At the optB88-vdW level, Mo4Nb5Ta3 [I4/mmm] shows a cell volume of 415.1 Å³, a number of formula units Z of 2 and a volume per atom of 17.29 Å³.
At the r²SCAN level, TlNaO [P63mc] shows a unit cell volume of 121.1 Å³, a number of atoms in the cell of 6 and a volume per atom of 20.18 Å³.